GaZn2Ti in #123 by r2SCAN → plasma frequency 4.80 eV, rms band velocity at the Fermi level 6.10 ×10⁵ m/s, ρ·λ 14.2 ×10⁻¹⁶ Ω m², lowest free-carrier plasma energy 4.36 eV, max. plasma freq. 5.00 eV, ρλ along the most favorable axis 13.1 ×10⁻¹⁶ Ω m²
MnAg5Cl12 in #12 by r2SCAN+rVV10 → plasma frequency 0.24 eV, rms band velocity at the Fermi level 0.75 ×10⁵ m/s, ρ·λ 688 ×10⁻¹⁶ Ω m², lowest free-carrier plasma energy 0.13 eV, max. plasma freq. 0.32 eV, ρλ along the most favorable axis 420 ×10⁻¹⁶ Ω m²
Co3HfSc2 in #123 by r2SCAN → plasma frequency 4.53 eV, rms band velocity at the Fermi level 5.91 ×10⁵ m/s, ρ·λ 14.6 ×10⁻¹⁶ Ω m², lowest free-carrier plasma energy 4.52 eV, max. plasma freq. 4.53 eV, ρλ along the most favorable axis 14.2 ×10⁻¹⁶ Ω m²
Ca5CdPb3 in P63/mcm by r2SCAN → plasma frequency 2.63 eV, rms band velocity at the Fermi level 3.42 ×10⁵ m/s, ρ·λ 26.2 ×10⁻¹⁶ Ω m², lowest free-carrier plasma energy 2.01 eV, max. plasma freq. 3.57 eV, ρλ along the most favorable axis 15.2 ×10⁻¹⁶ Ω m²
Ga2Pd4MgLa in #166 by r2SCAN → plasma frequency 5.11 eV, rms band velocity at the Fermi level 6.42 ×10⁵ m/s, ρ·λ 12.9 ×10⁻¹⁶ Ω m², lowest free-carrier plasma energy 3.88 eV, max. plasma freq. 5.62 eV, ρλ along the most favorable axis 10.6 ×10⁻¹⁶ Ω m²
PtCaSr2Ba in #123 by r2SCAN → plasma frequency 2.57 eV, rms band velocity at the Fermi level 4.05 ×10⁵ m/s, ρ·λ 32.4 ×10⁻¹⁶ Ω m², lowest free-carrier plasma energy 2.42 eV, max. plasma freq. 2.85 eV, ρλ along the most favorable axis 26.7 ×10⁻¹⁶ Ω m²
AlGa2Mg in #123 by r2SCAN → plasma frequency 10.50 eV, rms band velocity at the Fermi level 14.8 ×10⁵ m/s, ρ·λ 6.86 ×10⁻¹⁶ Ω m², lowest free-carrier plasma energy 10.10 eV, max. plasma freq. 10.70 eV, ρλ along the most favorable axis 6.68 ×10⁻¹⁶ Ω m²
ScYAsSe in #160 by r2SCAN → plasma frequency 3.10 eV, rms band velocity at the Fermi level 3.76 ×10⁵ m/s, ρ·λ 20.5 ×10⁻¹⁶ Ω m², lowest free-carrier plasma energy 1.52 eV, max. plasma freq. 3.65 eV, ρλ along the most favorable axis 15.3 ×10⁻¹⁶ Ω m²
Cu5MgSc6 in #65 by r2SCAN → plasma frequency 4.02 eV, rms band velocity at the Fermi level 4.02 ×10⁵ m/s, ρ·λ 12.8 ×10⁻¹⁶ Ω m², lowest free-carrier plasma energy 3.92 eV, max. plasma freq. 4.09 eV, ρλ along the most favorable axis 12.1 ×10⁻¹⁶ Ω m²
PbAgLi2 in #216 by r2SCAN → plasma frequency 6.47 eV, rms band velocity at the Fermi level 10.7 ×10⁵ m/s, ρ·λ 12.8 ×10⁻¹⁶ Ω m²
Sn3ZnIr4Y2 in #115 by r2SCAN → plasma frequency 3.78 eV, rms band velocity at the Fermi level 4.59 ×10⁵ m/s, ρ·λ 17.0 ×10⁻¹⁶ Ω m², lowest free-carrier plasma energy 2.99 eV, max. plasma freq. 4.12 eV, ρλ along the most favorable axis 14.5 ×10⁻¹⁶ Ω m²
ZnPt4La2Sb3 in #115 by r2SCAN → plasma frequency 3.96 eV, rms band velocity at the Fermi level 5.62 ×10⁵ m/s, ρ·λ 18.6 ×10⁻¹⁶ Ω m², lowest free-carrier plasma energy 3.29 eV, max. plasma freq. 4.25 eV, ρλ along the most favorable axis 15.7 ×10⁻¹⁶ Ω m²
SnRhCa2Ge in #12 by r2SCAN → plasma frequency 3.14 eV, rms band velocity at the Fermi level 4.07 ×10⁵ m/s, ρ·λ 22.1 ×10⁻¹⁶ Ω m², lowest free-carrier plasma energy 2.35 eV, max. plasma freq. 3.95 eV, ρλ along the most favorable axis 14.8 ×10⁻¹⁶ Ω m²
BiLa4Te7 in #115 by r2SCAN+rVV10 → plasma frequency 4.65 eV, rms band velocity at the Fermi level 12.4 ×10⁵ m/s, ρ·λ 29.3 ×10⁻¹⁶ Ω m², lowest free-carrier plasma energy 0.31 eV, max. plasma freq. 5.69 eV, ρλ along the most favorable axis 19.7 ×10⁻¹⁶ Ω m²
Cu4PdCa2Ge3 in #115 by r2SCAN → plasma frequency 4.83 eV, rms band velocity at the Fermi level 6.36 ×10⁵ m/s, ρ·λ 13.9 ×10⁻¹⁶ Ω m², lowest free-carrier plasma energy 2.54 eV, max. plasma freq. 5.64 eV, ρλ along the most favorable axis 10.4 ×10⁻¹⁶ Ω m²
GaBa2GeTe5 in #36 by r2SCAN+rVV10 → plasma frequency 1.67 eV, rms band velocity at the Fermi level 3.13 ×10⁵ m/s, ρ·λ 62.1 ×10⁻¹⁶ Ω m², lowest free-carrier plasma energy 0.39 eV, max. plasma freq. 2.35 eV, ρλ along the most favorable axis 35.1 ×10⁻¹⁶ Ω m²
ZnPd6Sr2Si in #12 by r2SCAN → plasma frequency 3.42 eV, rms band velocity at the Fermi level 5.25 ×10⁵ m/s, ρ·λ 23.2 ×10⁻¹⁶ Ω m², lowest free-carrier plasma energy 2.89 eV, max. plasma freq. 3.91 eV, ρλ along the most favorable axis 18.2 ×10⁻¹⁶ Ω m²
SrBa2As in #160 by r2SCAN+rVV10 → plasma frequency 0.95 eV, rms band velocity at the Fermi level 2.24 ×10⁵ m/s, ρ·λ 132 ×10⁻¹⁶ Ω m², lowest free-carrier plasma energy 0.79 eV, max. plasma freq. 1.02 eV, ρλ along the most favorable axis 114 ×10⁻¹⁶ Ω m²
BiGe5Te4 in I4/mmm by r2SCAN+rVV10 → plasma frequency 3.72 eV, rms band velocity at the Fermi level 7.38 ×10⁵ m/s, ρ·λ 29.9 ×10⁻¹⁶ Ω m², lowest free-carrier plasma energy 3.09 eV, max. plasma freq. 4.00 eV, ρλ along the most favorable axis 28.7 ×10⁻¹⁶ Ω m²
ordered CrAs0.5P0.5 in #59 by r2SCAN → plasma frequency 2.16 eV, rms band velocity at the Fermi level 2.66 ×10⁵ m/s, ρ·λ 34.1 ×10⁻¹⁶ Ω m², lowest free-carrier plasma energy 1.84 eV, max. plasma freq. 2.62 eV, ρλ along the most favorable axis 23.2 ×10⁻¹⁶ Ω m²
In4PtMg in #140 by r2SCAN → plasma frequency 4.83 eV, rms band velocity at the Fermi level 7.25 ×10⁵ m/s, ρ·λ 16.7 ×10⁻¹⁶ Ω m², lowest free-carrier plasma energy 3.99 eV, max. plasma freq. 6.18 eV, ρλ along the most favorable axis 11.4 ×10⁻¹⁶ Ω m²
Pt2Ni5Co2 in #12 by r2SCAN → plasma frequency 5.37 eV, rms band velocity at the Fermi level 3.69 ×10⁵ m/s, ρ·λ 8.82 ×10⁻¹⁶ Ω m², lowest free-carrier plasma energy 5.16 eV, max. plasma freq. 5.74 eV, ρλ along the most favorable axis 7.69 ×10⁻¹⁶ Ω m²
Zn3Rh in #139 by r2SCAN → plasma frequency 4.95 eV, rms band velocity at the Fermi level 6.19 ×10⁵ m/s, ρ·λ 13.4 ×10⁻¹⁶ Ω m², lowest free-carrier plasma energy 4.33 eV, max. plasma freq. 5.24 eV, ρλ along the most favorable axis 12.0 ×10⁻¹⁶ Ω m²
Sc8PTe3S3 in R-3m by r2SCAN → plasma frequency 2.25 eV, rms band velocity at the Fermi level 3.52 ×10⁵ m/s, ρ·λ 37.2 ×10⁻¹⁶ Ω m², lowest free-carrier plasma energy 1.09 eV, max. plasma freq. 2.64 eV, ρλ along the most favorable axis 27.0 ×10⁻¹⁶ Ω m²
AlAg6Sr12 in #204 by r2SCAN → plasma frequency 1.78 eV, rms band velocity at the Fermi level 2.41 ×10⁵ m/s, ρ·λ 40.5 ×10⁻¹⁶ Ω m²
Y4La2Ge3O2 in #139 by r2SCAN → plasma frequency 2.15 eV, rms band velocity at the Fermi level 2.97 ×10⁵ m/s, ρ·λ 34.8 ×10⁻¹⁶ Ω m², lowest free-carrier plasma energy 1.35 eV, max. plasma freq. 2.45 eV, ρλ along the most favorable axis 28.1 ×10⁻¹⁶ Ω m²
Pt2IrRh3 in #123 by r2SCAN → plasma frequency 6.70 eV, rms band velocity at the Fermi level 4.66 ×10⁵ m/s, ρ·λ 5.56 ×10⁻¹⁶ Ω m², lowest free-carrier plasma energy 4.89 eV, max. plasma freq. 7.44 eV, ρλ along the most favorable axis 4.45 ×10⁻¹⁶ Ω m²
Mo6CuTe6 in #5 by r2SCAN+rVV10 → plasma frequency 1.41 eV, rms band velocity at the Fermi level 2.42 ×10⁵ m/s, ρ·λ 67.8 ×10⁻¹⁶ Ω m², lowest free-carrier plasma energy 1.08 eV, max. plasma freq. 1.75 eV, ρλ along the most favorable axis 53.2 ×10⁻¹⁶ Ω m²
Ir2Rh in #164 by r2SCAN → plasma frequency 9.46 eV, rms band velocity at the Fermi level 7.29 ×10⁵ m/s, ρ·λ 4.18 ×10⁻¹⁶ Ω m², lowest free-carrier plasma energy 8.78 eV, max. plasma freq. 9.79 eV, ρλ along the most favorable axis 3.83 ×10⁻¹⁶ Ω m²
Cu4Y3B4C3 in #139 by r2SCAN → plasma frequency 4.14 eV, rms band velocity at the Fermi level 5.68 ×10⁵ m/s, ρ·λ 17.2 ×10⁻¹⁶ Ω m², lowest free-carrier plasma energy 2.60 eV, max. plasma freq. 4.73 eV, ρλ along the most favorable axis 13.4 ×10⁻¹⁶ Ω m²
dichromium boride in #62 by r2SCAN → plasma frequency 2.95 eV, rms band velocity at the Fermi level 2.21 ×10⁵ m/s, ρ·λ 13.4 ×10⁻¹⁶ Ω m², lowest free-carrier plasma energy 2.25 eV, max. plasma freq. 3.68 eV, ρλ along the most favorable axis 9.53 ×10⁻¹⁶ Ω m²
InNi5Eu in #166 by r2SCAN → plasma frequency 2.80 eV, rms band velocity at the Fermi level 2.07 ×10⁵ m/s, ρ·λ 15.7 ×10⁻¹⁶ Ω m², lowest free-carrier plasma energy 2.22 eV, max. plasma freq. 3.05 eV, ρλ along the most favorable axis 13.5 ×10⁻¹⁶ Ω m²